Simulation summary

Compound	Symmetry	Case	Functional	Frequency below which heat is carried in 100 nm grains (50%) [cm-1]	Frequency below which heat is carried in 100 nm grains (90%) [cm-1]
K2PrCl5	Pnma	at 300 K	r²SCAN+rVV10	36	109
NiFeO(PO₄)	Pnma	T = 300 K	r²SCAN+U	84	233
BiFeSbO6	P312	at 300 K	r²SCAN+U	71	268
Rb₂NiF₆	Fm3̄m	T = 300 K	r²SCAN+U	47	85